rev-vdW-DF2 run on lead hafnate (PbHfO₃) [P4mm, tetragonal] finished: cell volume = 71.21 Å³, number of atoms in the cell = 5
HSE06 hybrid DFT run on Pt2Ge3Se5 [R-3m] finished: cell volume V (hexagonal axes) = 591.1 Å³, number of atoms in the cell = 30